DFT results

At the r2SCAN+rVV10 level, a ZnGa2O4(100) [Fd-3m]/Mo2N(001) [I41/amd] junction (remark: an idealized interface; this method failed its lab check) shows a frozen-ion inverse interfacial capacitance of 0.9 m²/F and a clamped-ion EOT penalty of 0.3 Å.